Simulation summary

## Ba₂SrI₆ in P-62m, T/K = 300
r2SCAN+rVV10 results
upper cut-off frequency enclosing 50% of the integrated spectral thermal conductivity κ(ω) for 100 nm grains: 34 cm⁻¹
upper cut-off frequency enclosing 90% of the integrated spectral thermal conductivity κ(ω) for 100 nm grains: 88 cm⁻¹